DFT results

When Nb4Co5Sb5 in I-4 is calculated with DFT-r2SCAN, the calculated lowest direct bandgap is 1.36 eV and the calculated band gap with SOC is 1.18 eV.
When monoclinic LiGaAs₄ in P2₁/c is calculated with DFT-HSE06, the calculated lowest direct bandgap is 1.62 eV.
We ran DFT-HSE06 on monoclinic KNaHfS₃ in C2/m and found that its calculated lowest direct bandgap is 3.43 eV, its calculated band gap with SOC is 3.12 eV and its calculated Eg^dir (with SOC) is 3.41 eV.
When Li4SnS4 (Pnma) is measured, the band gap is 3.54 eV (orthorhombic). We ran DFT-HSE06 on orthorhombic Li₄SnS₄ and found that its calculated lowest direct bandgap is 3.48 eV, its calculated band gap with SOC is 3.46 eV and its calculated Eg^dir (with SOC) is 3.46 eV.
When monoclinic RaTi₅O₁₁ in P2₁/c is calculated with r2SCANh, the calculated lowest direct bandgap is 4.11 eV, the crystal density is 5.25 g/cm³ and the formation energy ΔEcp relative to the most competing phases is 2 meV per atom.
When orthorhombic Na₂Fe(PO₄)F is calculated with r2SCAN+U, the calculated lowest direct bandgap is 3.04 eV.
When monoclinic C₄H₅N₉Zn in P2₁/c is calculated with DFT-HSE06, the calculated lowest direct bandgap is 5.66 eV and the calculated band gap with SOC is 5.62 eV.
We ran r2SCAN+rVV10 on triclinic C₁₃H₁₂CrO₅ in P1̄ and found that its calculated lowest direct bandgap is 3.35 eV.